{"formula": "monoclinic Tl2SbBr5", "sg": "C2, #5", "xc": "r2SCAN+rVV10", "Tl 6s electron count per atom (filled states)": 2.0, "centre of gravity of the occupied Tl 6s states with respect to the top of the valence band [eV]": -3.74, "Tl 6p electron count per atom (filled states)": 0.8, "Sb 5s electron count per atom (filled states)": 1.9, "centre of gravity of the occupied Sb 5s states with respect to the top of the valence band [eV]": -7.82, "Sb 5p electron count per atom (filled states)": 2.2}
{"formula": "orthorhombic HfNiGe", "sg": "Pnma, #62", "xc": "HSE", "remark": "doubtful: it includes the strain energy of another functional's geometry", "heat of formation [eV atom⁻¹]": -0.8}
{"formula": "MnAlP", "sg": "Pnma", "xc": "r²SCAN", "Drude plasma frequency [eV]": 2.57, "rms electron group velocity at E_F [×10⁵ m/s]": 3.91, "figure of merit ρ_0λ [×10⁻¹⁶ Ω m²]": 30.2, "minimum plasma frequency [eV]": 2.06, "maximum plasma frequency [eV]": 2.93, "ρ × λ (best axis) [×10⁻¹⁶ Ω m²]": 24.5}
{"formula": "triclinic Fe3As2O8", "sg": "P-1, #2", "case": "+1% equibiaxial strain in (001)", "xc": "r²SCAN", "largest local magnetic moment (spin contribution) [μB]": 3.486, "E(ε) − E(0) [meV atom⁻¹]": 1.167, "average in-plane stress (tensile positive) [GPa]": 1.563}
{"formula": "V6GeSb", "sg": "Pm-3", "case": "(110) surface, ending in 2 V over 2 V and 2 V", "xc": "r²SCAN", "workfunction [eV]": 3.7}
{"formula": "orthorhombic DyFe5P3", "sg": "Pnma, #62", "xc": "r²SCAN", "Dy 5d electron count per atom (filled states)": 2.6, "mean energy of the filled dysprosium 5d states measured from the Fermi level [eV]": -3.76, "Fe 3d electron count per atom (filled states)": 6.8, "mean energy of the filled iron 3d states measured from the Fermi level [eV]": -3.03, "P 3p electron count per atom (filled states)": 3.9, "mean energy of the filled phosphorus 3p states measured from the Fermi level [eV]": -5.14}
{"formula": "triclinic C9H6N2S", "sg": "P-1, #2", "xc": "r2SCAN+rVV10", "energy above the convex hull [meV atom⁻¹]": 321, "energy of cohesion [eV atom⁻¹]": 5.19, "density ρ [g/cm^3]": 1.42}
{"formula": "BaMg(CO3)2", "sg": "R-3m", "case": "(0001) surface, ending in half a plane of Ba over CO3", "xc": "r²SCAN", "mean tensile surface stress (τ_11 + τ_22)/2 [N/m]": -0.9}